DFT results

Within r²SCAN, Bi2GdO4I in P4/mmm is found to have a calculated minimum direct band gap of 2.17 eV and a calculated electronic band gap Eg with SOC included of 1.31 eV.